Within r²SCAN+SOC, electrons in HgAu2F8 (P4/mcc) is found to have a thermoelectric power (TEP) at 600 K with doping of 1e+18 per cubic centimetre of -633 μV/K, a thermoelectric power (TEP) at 600 K with doping of 1e+19 per cubic centimetre of -435 μV/K, a thermoelectric power (TEP) at 600 K with doping of 1e+20 per cubic centimetre of -243 μV/K and a thermoelectric power (TEP) at 600 K with doping of 1e+21 per cubic centimetre of -85 μV/K.
Within r²SCAN+rVV10, PdGeTe3 (C2/m) is found to have a modulus of elasticity in shear of 13.6 GPa, an elastic modulus of 34.5 GPa, a negative ratio of transverse to axial strain of 0.27, a ρ_calc of 6.18 g/cm3, an inverse volume compressibility of 21.2 GPa and a universal anisotropy index A^U of 2.5.